At the r2SCAN+rVV10 level, a-Si₉₂H₈ (ρ = 2.391 g/cm³) (remark: a learned potential made the glass) shows a harmonic heat capacity (500 K) of 0.855 J/(g K) and a harmonic heat capacity (600 K) of 0.881 J/(g K).
According to r2SCAN+rVV10, amorphous 31.1In₂O₃–51.9ZnO–17Ga₂O₃ (mol%) (remark: a learned potential made the glass) has a harmonic heat capacity (500 K) of 0.487 J/(g K) and a harmonic heat capacity (600 K) of 0.501 J/(g K).
According to r2SCAN+rVV10, amorphous 76.1ZrO₂–8.7La₂O₃–15.2SiO₂ (mol%) (remark: a learned potential made the glass) has a harmonic heat capacity (500 K) of 0.533 J/(g K) and a harmonic heat capacity (600 K) of 0.552 J/(g K).
According to r2SCAN+rVV10, amorphous 36.8La₂O₃–27.9PbO–25HfO₂–10.3Bi₂O₃ (mol%) (remark: a learned potential made the glass) has a harmonic heat capacity (500 K) of 0.303 J/(g K) and a harmonic heat capacity (600 K) of 0.309 J/(g K).
At the r2SCAN+rVV10 level, a-Sb₃₃Ge₃₂Te₃₅ (remark: a learned potential made the glass) shows a harmonic heat capacity (100 K) of 0.181 J/(g K), a harmonic heat capacity (150 K) of 0.205 J/(g K), a harmonic heat capacity (200 K) of 0.215 J/(g K), a harmonic heat capacity (250 K) of 0.221 J/(g K), a harmonic heat capacity (300 K) of 0.224 J/(g K) and a harmonic heat capacity (400 K) of 0.227 J/(g K).
According to r2SCAN+rVV10, a-Ge₂₁S₄₄Te₃₅ (remark: a learned potential made the glass; the alloy has partly unmixed) has a harmonic heat capacity (500 K) of 0.326 J/(g K) and a harmonic heat capacity (600 K) of 0.329 J/(g K).
According to r2SCAN, Fe₄₆Co₃₅Hf₁₀Zr₉ amorphous alloy (remark: a learned potential made the glass; some cells are partly ordered) has a harmonic heat capacity (100 K) of 0.204 J/(g K), a harmonic heat capacity (150 K) of 0.265 J/(g K), a harmonic heat capacity (200 K) of 0.295 J/(g K), a harmonic heat capacity (250 K) of 0.311 J/(g K), a harmonic heat capacity (300 K) of 0.320 J/(g K) and a harmonic heat capacity (400 K) of 0.330 J/(g K).
At the r2SCAN+rVV10 level, amorphous Al38Nb11Te51 oxide (remark: a learned potential made the glass) shows a harmonic heat capacity (500 K) of 0.542 J/(g K) and a harmonic heat capacity (600 K) of 0.563 J/(g K).
At the r2SCAN+rVV10 level, amorphous 29.3Al₂O₃–44TiO₂–22.7SiO₂–4La₂O₃ (mol%) (remark: a learned potential made the glass) shows a harmonic heat capacity (100 K) of 0.225 J/(g K), a harmonic heat capacity (150 K) of 0.371 J/(g K), a harmonic heat capacity (200 K) of 0.493 J/(g K), a harmonic heat capacity (250 K) of 0.591 J/(g K), a harmonic heat capacity (300 K) of 0.668 J/(g K) and a harmonic heat capacity (400 K) of 0.774 J/(g K).
At the r2SCAN+rVV10 level, a-Si₀.₉₁Mg₀.₀₉O₀.₂₄₄N₁.₁₁₁ (remark: a learned potential made the glass) shows a harmonic heat capacity (500 K) of 0.966 J/(g K) and a harmonic heat capacity (600 K) of 1.04 J/(g K).
At the r2SCAN+rVV10 level, a-Ge₂₉Se₄₆S₂₅ (remark: a learned potential made the glass) shows a harmonic heat capacity (100 K) of 0.230 J/(g K), a harmonic heat capacity (150 K) of 0.287 J/(g K), a harmonic heat capacity (200 K) of 0.320 J/(g K), a harmonic heat capacity (250 K) of 0.339 J/(g K), a harmonic heat capacity (300 K) of 0.350 J/(g K) and a harmonic heat capacity (400 K) of 0.363 J/(g K).
At the r2SCAN+rVV10 level, a-Si₀.₅₆Al₀.₂₂Zr₀.₂₂O₁.₃₂₈N₀.₃₇₅ (remark: a learned potential made the glass) shows a harmonic heat capacity (500 K) of 0.803 J/(g K) and a harmonic heat capacity (600 K) of 0.849 J/(g K).